[HSE12] CoCuPt2NiAl5 (space group Amm2): cell volume = 265.4 Å³, number of atoms in the cell = 20
[r²SCAN] A-type Tb2O3: unit cell volume = 68.60 Å³, number of formula units Z = 1
[PBE+D3(BJ)] PNbS4 (space group P-6m2): unit cell volume = 108.2 Å³, number of atoms in the cell = 6, volume per atom = 18.03 Å³
[r²SCAN+U] Ce3PuO4Cl4 (space group P4mm): unit cell volume = 227.6 Å³, number of formula units Z = 1, volume per atom = 18.97 Å³
[AM05] SrCaPtAl (space group R3m): cell volume (hexagonal axes) = 368.6 Å³, number of formula units Z = 3, volume per atom = 30.72 Å³
[HSE] La2SnSe (lanthanum tin selenide) (space group R-3m): volume of the conventional unit cell (hexagonal axes) = 386.0 Å³, number of atoms in the cell = 12
[HSEsol] Mg18Cd5SnTe24 (magnesium cadmium tin telluride) (space group P2): unit cell volume = 1616 Å³, number of atoms in the cell = 48, volume per atom = 33.67 Å³
[PET-OMAD-S+D3(BJ) (machine-learned potential)] ScNbP2Br2 (space group Pm): unit-cell volume (Z = 1) = 128.9 Å³